{"compound": "orthorhombic Hf3AlN", "space_group": "#63", "method": "r2SCAN", "volume of the conventional unit cell (Z = 4) [Å³]": 332.4, "volume per atom [Å³]": 16.62}
{"compound": "hexagonal Ca3Cu3AsP2", "space_group": "#194", "method": "r2SCAN+rVV10", "unit cell volume (18 atoms) [Å³]": 334.8}